First-principles data

crystal & symmetry & system & method & remark & result & measured \\
\hline
NiCoV$_{4}$O$_{12}$ & No. 1 & - & r2SCAN+U & - & calculated bandgap 2.4 eV & - \\
ZrTaOs$_{2}$ & No. 221 & - & r2SCAN meta-GGA & - & V/N 17 A^3/atom & - \\
CaIr2Al4 & Pnma & - & r2SCAN meta-GGA & - & average Ca Bader charge 1.33 e; average Ir Bader charge -3.99 e; average Al Bader charge 1.66 e & - \\
TiTe$_{2}$(0001) (P$\bar{3}$m1)/YOF(0001) (R$\bar{3}$m) interface & - & - & r2SCAN+rVV10 & this method failed a lab check: work of separation & work of separation 0.358 J/m² & - \\
ordered Sn$_{0.5}$Ge$_{0.5}$Bi$_{2}$Se$_{4}$ & - & 2D form, strained +1% along both in-plane axes & mTASK & doubtful & E$_{vac}$ − E$_{VBM}$ 5.8 eV & - \\
Ir(111)–orthorhombic perovskite-type LaGaO$_{3}$(120) interface & - & - & r2SCAN+rVV10 & - & interfacial distance 1.97 angstrom & - \\
Na$_{4}$CdU$_{3}$N$_{8}$ & No. 166 & Vac$_{\mathrm{Cd}}$ defect & r2SCAN with HSE06 band edges & further charges may be stable & luminescence band width at 300 K for capture of an electron by the defect with charge +2 0.47 eV & - \\
SrHfN$_{2}$ & No. 129 & at a temperature of 300 K & r2SCAN meta-GGA & - & κ$_{L}$ ∥ a (within one 100 nm grain) 5.4 W/(m K); b-axis lattice thermal conductivity of a single 100 nm grain 5.4 W/(m K); phonon thermal conductivity in the c direction inside one 100 nm grain 4.1 W/(m K) & - \\
SrPdGa$_{3}$ & No. 63 & - & r2SCAN meta-GGA & - & critical temperature for superconductivity with Coulomb parameter μ* = 0.10 0.13 K; critical temperature for superconductivity with Coulomb parameter μ* = 0.16 0.00 K & - \\
Ta$_{3}$Al$_{2}$Si$_{4}$ & No. 5 & - & r2SCAN meta-GGA & - & ⟨d$_{NN}$⟩ (Ta site, 10-fold coordination) 2.735 angstrom & - \\
abhurite (Sn$_{21}$O$_{6}$(OH)$_{14}$Cl$_{16}$) & - & - & r2SCAN meta-GGA & - & E_above_hull 0.0 meV/atom; cohesive energy (E$_{coh}$) 3.75 eV per atom; theoretical density 4.34 g/cm^3; energy of formation including the spin-orbit interaction -1.221 eV per atom & density 4.42 g/cm³ \\
Fe$_{2}$Ni$_{2}$Cu & No. 12 & - & r2SCAN meta-GGA & - & unscreened free-carrier plasma energy ħω_p 6.50 eV; lowest of the three principal unscreened plasma energies 6.43 eV; lowest bulk plasmon energy 11.78 eV; plasmonic quality factor −ε$_{1}$/ε$_{2}$ at 633 nm 0.25; total solar absorptance of an opaque surface 33 %; daylight transmission at 10 nm thickness 20 % & - \\
Cu3AgCl4 & I-42m & - & HSE06 hybrid DFT & - & minimum optical phonon frequency ω$_{min}$ at the Γ point (imaginary modes negative) 35.50 1/cm & - \\
Cs3KS4 & Immm & - & r2SCAN+rVV10 shifted to the HSE06 gap & - & calculated absorption onset energy minus bandgap 0.37 eV; energy at which direct absorption first reaches 10 per micrometre 5.13 eV; linear absorption coefficient (direct transitions, 589 nm) 0.00 per μm; ideal solar conversion efficiency of a 0.5 micron thick PV cell without phonon-assisted absorption 7.0 % & - \\
Gd$_{6}$MnSi$_{2}$S$_{14}$ & No. 143 & - & r2SCAN meta-GGA & - & occupation n_5d per Gd atom 1.8; occupation n_4f per Gd atom 7.1; gadolinium 4f band centre (filled states only, valence band top at zero) -5.08 eV; occupation n_3d per Mn atom 5.3; manganese 3d band centre (filled states only, valence band top at zero) -2.61 eV; occupation n_3p per Si atom 2.2 & - \\
C10H34N4Rb2O22P4 & P-1 & - & r2SCAN+D3(BJ) & - & calculated minimum direct energy gap 4.685 eV & - \\